Calculated properties

Task: estimate the DFT (r2SCAN) result for Ca6Cl2IN3 (P-3m1, #164).
Answer: hole mass (in the ab plane) 1.8 m_e

Q: What does DFT (r2SCAN) give for Ag2O3 (Fdd2)?
A: The hole mass (along a) is 3.4 m_e, the hole mass (along c) is 4.7 m_e and the hole mass (along b) is 4.7 m_e.

Task: estimate the DFT (r2SCAN) result for Al3B8Ga3O24Y2 (P1, #1).
Answer: hole mass (at 15° from a) 5.8 m_e, hole mass (at 27° from the normal to the ac plane) 9.1 m_e and hole mass (at 10° from [11−1]) 25 m_e

Q: What does r2SCAN+rVV10 give for Ag2AsPSe4 (P1, #1)?
A: The hole mass (at 3° from [1−1−1]) is 0.71 m_e, the hole mass (at 3° from [101]) is 1.2 m_e and the hole mass (at 25° from [110]) is 2.3 m_e.

Q: What does r2SCAN+rVV10 give for PdSSe (P212121, #19)?
A: The hole mass (along c) is 0.29 m_e, the hole mass (along b) is 1.6 m_e and the hole mass (along a) is 2.4 m_e.

Q: What does DFT (r2SCAN) give for MnS5Sr2Zr (Cmc21, #36)?
A: The hole mass (along c) is 3.0 m_e, the hole mass (along b) is 5.5 m_e and the hole mass (along a) is 16 m_e.

Q: What does r2SCAN+rVV10 give for Br5Li2Tl3 (Immm, #71)?
A: The hole mass (along b) is 0.46 m_e, the hole mass (along a) is 0.63 m_e and the hole mass (along c) is 18 m_e.

Task: estimate the r2SCAN+rVV10 result for Ba5CaTe6 (C2/m, #12).
Answer: hole mass (along b) 0.65 m_e, hole mass (at 13° from c) 0.67 m_e and hole mass (at 13° from the normal to the bc plane) 0.68 m_e

Task: estimate the DFT (r2SCAN) result for Ca3P2S8 (P-3m1, #164).
Answer: hole mass (in the ab plane) 0.50 m_e and hole mass (along c) 39 m_e

Task: estimate the DFT (r2SCAN) result for AlH4Na (Cmcm, #63).
Answer: hole mass (along b) 1.4 m_e, hole mass (along a) 1.4 m_e and hole mass (along c) 4.8 m_e

Q: What does DFT (r2SCAN) give for RbNa2TaO4 (I-42m)?
A: The hole mass (in the ab plane) is 5.8 m_e and the hole mass (along c) is 12 m_e.

Q: What does r2SCAN+rVV10 give for Cs2KYAs2 (Ibam)?
A: The hole mass (along c) is 0.53 m_e, the hole mass (along a) is 2.4 m_e and the hole mass (along b) is 21 m_e.

Q: What does r2SCAN+U give for Cl7Tl3U (P1, #1)?
A: The hole mass (at 19° from [111]) is 2.4 m_e, the hole mass (at 5° from b) is 8.0 m_e and the hole mass (at 10° from [10−1]) is 8.3 m_e.

Task: estimate the DFT (r2SCAN) result for MgSi(BO3)2 (R-3).
Answer: hole mass (in the ab plane) 1.8 m_e and hole mass (along c) 3.5 m_e

Task: estimate the r2SCAN+U+rVV10 result for AgBiCl6Mn (P-31c, #163).
Answer: hole mass (in the ab plane) 4.2 m_e and hole mass (along c) 2.0 m_e

Task: estimate the DFT (r2SCAN) result for Ba3CuO9Sb2 (C2/m, #12).
Answer: hole mass (along b) 0.72 m_e and hole mass (at 25° from [10−1]) 12 m_e

Task: estimate the r2SCAN+rVV10 result for AgCd2InSe4 (I-42m, #121).
Answer: hole mass (in the ab plane) 0.80 m_e and hole mass (along c) 0.53 m_e

Q: What does DFT (r2SCAN) give for BaO4TlV (Pnma, #62)?
A: The hole mass (along c) is 1.1 m_e, the hole mass (along a) is 2.0 m_e and the hole mass (along b) is 2.0 m_e.

Task: estimate the DFT (r2SCAN) result for ZnWO4 (P21/c).
Answer: hole mass (at 13° from the normal to the ab plane) 0.60 m_e, hole mass (at 13° from a) 0.97 m_e and hole mass (along b) 1.1 m_e

Task: estimate the DFT (r2SCAN) result for BaGeO3 (C2/c).
Answer: hole mass (at 5° from a) 1.4 m_e, hole mass (along b) 6.8 m_e and hole mass (at 5° from the normal to the ab plane) 17 m_e

Q: What does r2SCAN+U give for CCl12Ti6 (P1, #1)?
A: The hole mass (along [01−1]) is 15 m_e and the hole mass (along [011]) is 25 m_e.

Q: What does DFT (r2SCAN) give for F7SbSr (P-1, #2)?
A: The hole mass (along a) is 1.1 m_e.

Q: What does r2SCAN+rVV10 give for Ba3SeTe2 (Immm, #71)?
A: The hole mass (along a) is 0.54 m_e, the hole mass (along c) is 0.80 m_e and the hole mass (along b) is 0.82 m_e.

Task: estimate the DFT (r2SCAN) result for La2O10Ti3Zn (I-4m2, #119).
Answer: hole mass (in the ab plane) 1.8 m_e and hole mass (along c) 9.6 m_e

Task: estimate the r2SCAN+rVV10 result for As4Ba3Cd2Li2 (P-3m1, #164).
Answer: hole mass (in the ab plane) 0.44 m_e and hole mass (along c) 0.71 m_e

Q: What does r2SCAN+rVV10 give for Br3CsHg (C2/c, #15)?
A: The hole mass (along b) is 1.5 m_e, the hole mass (at 19° from the normal to the ab plane) is 2.1 m_e and the hole mass (at 19° from a) is 2.9 m_e.

Q: What does DFT (r2SCAN) give for Ca2Pb3(AsO4)3Cl (P63/m)?
A: The hole mass (in the ab plane) is 6.6 m_e and the hole mass (along c) is 0.84 m_e.

Task: estimate the DFT (r2SCAN) result for Pt5Sn5Ta4 (I-4, #82).
Answer: hole mass (in the ab plane) 4.2 m_e and hole mass (along c) 0.67 m_e

Q: What does DFT (r2SCAN) give for Yb3AuO6 (P-1)?
A: The hole mass (at 11° from [110]) is 4.6 m_e, the hole mass (at 26° from a) is 5.0 m_e and the hole mass (at 11° from the normal to the ab plane) is 14 m_e.

Q: What does r2SCAN+rVV10 give for C24H30O18P6Tb2 (P-1, #2)?
A: The hole mass (at 3° from b) is 2.1 m_e, the hole mass (at 19° from the normal to the ab plane) is 30 m_e and the hole mass (at 27° from [1−11]) is 40 m_e.

Task: estimate the r2SCAN+rVV10 result for C16H16N2 (P21/c).
Answer: hole mass (at 5° from [101]) 1.6 m_e, hole mass (along b) 3.3 m_e and hole mass (at 15° from [10−1]) 19 m_e

Task: estimate the r2SCAN+rVV10 result for Cu3Se2TaTe2 (Cmm2, #35).
Answer: hole mass (along a) 0.38 m_e, hole mass (along c) 0.53 m_e and hole mass (along b) 0.81 m_e